Computed values

With r2SCAN+rVV10, we obtain for MoWFe8 (Cmmm) (remark: another spin order may be lower) a magnetic moment per formula unit of 18.28 μB.
Calculations on HgIn2GeAs4 (I-4) with r2SCAN yield a magnetic moment per formula unit of 0.00 μB.
With HSE06, we obtain for PbHfO3 (Imma) a magnetic moment per formula unit of 0.00 μB.
With r2SCAN+U, we obtain for kieserite-type CoSeO4·H2O a magnetic moment per formula unit of 0.00 μB.
Calculations on CsBrO4 (I4_1/amd) with r2SCAN yield a magnetic moment per formula unit of 0.00 μB.
Calculations on TiNbRu2 (P4/mmm) with PBEsol yield a magnetic moment per formula unit of 0.00 μB.
Calculations on CoSn8 (P-62m) with r2SCAN+rVV10 yield a magnetic moment per formula unit of 0.00 μB.
With r2SCAN, we obtain for Li3Ce2ZrS6 (C2/m) a magnetic moment per formula unit of 0.00 μB.